| formula | space group | functional | remark | result |
|---|---|---|---|---|
| hexagonal bismuth (Bi) | P63/mmc | PET-OMat-S (machine-learned potential) | - | volume of the unit cell 62.08 Å³; number of atoms in the cell 2 |
| Hf2TaNiSi4 | Pmm2 | PET-OMat-S (machine-learned potential) | - | volume of the unit cell 126.3 Å³; number of formula units Z 1 |
| orthorhombic gadolinium oxycarbonate (Gd2O2(CO3)) | Cmcm | r2SCAN | - | volume of the unit cell (32 atoms) 405.1 Å³ |
| trigonal MgO3Zn2 | P3m1 | r2SCAN | - | volume of the unit cell (6 atoms) 71.06 Å³ |
| cubic IrMgY4 | F-43m | r2SCAN | - | volume of the unit cell (96 atoms) 2624 Å³; volume per atom 27.33 Å³ |
| orthorhombic O4SrTlV | P212121 | r2SCAN | - | volume of the unit cell 444.4 Å³; number of atoms in the cell 28 |
| orthorhombic Ce2GeN5Ta | Cmc21 | r2SCAN | - | volume of the unit cell 465.5 Å³; number of formula units Z 4; volume per atom 12.93 Å³ |
| tetragonal Cu2HfRh4Zr5 | I4mm | r2SCAN+SOC | - | volume of the unit cell 418.5 Å³; number of formula units Z 2; volume per atom 17.44 Å³ |
| monoclinic ordered Sn0.5Ge0.5Se2 | P21/m | HSE06+D3 | - | volume of the unit cell (12 atoms) 298.3 Å³ |
| trigonal Ba2N4Th3 | P-3m1 | r2SCAN | - | volume of the unit cell (9 atoms) 198.6 Å³; volume per atom 22.07 Å³ |
| wittichenite BiCu3S3 | - | r2SCAN-L | - | volume of the unit cell 542.6 Å³; number of atoms in the cell 28 |
| orthorhombic SSb4Sc5 | Immm | PBEsol | - | volume of the unit cell (Z = 2) 460.3 Å³; volume per atom 23.02 Å³ |
| Zr3AlC3 | P63/mmc | PBEsol | - | volume of the unit cell (14 atoms) 193.3 Å³ |
| Y8P3S4 | C2/m | r2SCAN | - | volume of the unit cell 689.4 Å³; number of atoms in the cell 30 |
| triclinic AuGaSe2 | P1 | rev-vdW-DF2 | - | volume of the unit cell 100.0 Å³; number of formula units Z 1 |
| tetragonal Ge2Mg3 | P43212 | MACE-MPA-0 (machine-learned potential) | doubtful: it relaxed to a cell whose proportions differ from the given one's by over 8% | volume of the unit cell (Z = 4) 410.7 Å³ |